{"formula": "SnZrSi2O7", "sg": "C2", "xc": "optB88-vdW", "volume of the unit cell (Z = 2) [Å³]": 287.7}
{"formula": "orthorhombic HfZrCo", "sg": "Fmmm, no. 69", "xc": "r²SCAN", "unit cell volume (24 atoms) [Å³]": 438.5}